Calculations on Sn2GeSSe5 (Cm) with r²SCAN+D3(BJ) yield a volume of the conventional unit cell (18 atoms) of 444.6 Å³.
Calculations on orthorhombic platinum nickel silicide PtNi3Si4 (Cmc21, orthorhombic) with GGA-PBE yield a unit cell volume of 417.9 Å³ and a number of atoms in the cell of 32.